DFT results

trigonal Ti2Co2NiSi4 [P3m1]
functional: DFT (PBEsol)
stiffness matrix element C33: 254.3 GPa
stiffness matrix element C44: 98.68 GPa

tetragonal Cd2HgS2Se [I-4m2]
functional: DFT (PBEsol)
stiffness matrix element C33: 69.08 GPa
stiffness matrix element C44: 23.64 GPa
polycrystalline Poisson's ratio ν (Hill average): 0.372
polycrystalline longitudinal elastic wave velocity v_l: 3.632 km s⁻¹
transverse sound velocity v_t of the polycrystalline aggregate: 1.640 km s⁻¹
elastic-constant Debye temperature T_D: 185.4 K